DFT results

crystal  space group  theory  result
MgTi3N  Cmcm  DFT-r2SCAN  shortest Ti–N bond length 2.04 angstrom; shortest Mg–Ti bond length 2.80 angstrom
RbPbVCl6  P312  r²SCAN+U+rVV10  shortest V–Cl bond length 2.40 angstrom; shortest Pb–Cl bond length 2.87 angstrom; shortest Rb–Cl bond length 3.22 angstrom